formula & space group & method & result \\
\hline
cubic W$_3$Mo & Pm-3n, cubic & DFT (r2SCAN) & conventional cell volume 129.1 Å³; number of atoms in the cell 8 \\
rhombohedral YSc(BO$_3$)$_2$ & R-3, rhombohedral & DFT (r2SCAN) & conventional cell volume (hexagonal axes, 30 atoms) 327.3 Å³ \\
tetragonal PbTe$_3$ & P4/mmm, tetragonal & DFT (LDA) & conventional cell volume (Z = 1) 127.2 Å³; volume per atom 31.80 Å³ \\
triclinic Zn$_2$Ga$_{10}$SiAs$_2$Te$_{13}$ & P1, triclinic & r2SCAN+rVV10 & conventional cell volume (Z = 1) 813.7 Å³ \\